Computed values

* AgInBr5 in C2/c, No. 15: r2SCAN+rVV10 average Ag Bader charge 0.67 e, average In Bader charge 1.47 e, average Br Bader charge -0.43 e
* V3Ag in Cmmm, No. 65: r2SCAN average V Bader charge 0.18 e, average Ag Bader charge -0.55 e
* Rb4I3Cl in Cmmm: r2SCAN+rVV10 average Rb Bader charge 0.83 e, average I Bader charge -0.82 e, average Cl Bader charge -0.87 e
* Y2NiFeO6 in P21/c, No. 14: r2SCAN+U average Y Bader charge 2.25 e, average Ni Bader charge 1.38 e, average Fe Bader charge 1.92 e, average O Bader charge -1.30 e
* Cs6InP3 in P21/m, No. 11: r2SCAN+rVV10 average Cs Bader charge 0.68 e, average In Bader charge 0.54 e, average P Bader charge -1.53 e
* NaCrP2O7 in P21/c, No. 14: r2SCAN+U average Na Bader charge 0.91 e, average Cr Bader charge 2.02 e, average P Bader charge 3.89 e, average O Bader charge -1.53 e
* RhAu2Bi8 in C2/m, No. 12: r2SCAN+rVV10 average Rh Bader charge -0.54 e, average Au Bader charge -0.54 e, average Bi Bader charge 0.20 e
* Sc5Ru4Al in P4/mmm, No. 123: r2SCAN average Sc Bader charge 1.47 e, average Ru Bader charge -1.60 e, average Al Bader charge -0.93 e
* Ca2SiB2O7 in P-421m: r2SCAN average Ca Bader charge 1.62 e, average Si Bader charge 3.32 e, average B Bader charge 2.43 e, average O Bader charge -1.63 e
* Sr2Mg5Zn4 in C2/m, No. 12: r2SCAN average Sr Bader charge 1.33 e, average Mg Bader charge 1.05 e, average Zn Bader charge -1.98 e
* La2BiSb4 in P-4m2, No. 115: r2SCAN+rVV10 average La Bader charge 1.48 e, average Bi Bader charge 0.15 e, average Sb Bader charge -0.78 e
* Sr2CuAu2 in C2/m: r2SCAN average Sr Bader charge 1.38 e, average Cu Bader charge -0.33 e, average Au Bader charge -1.22 e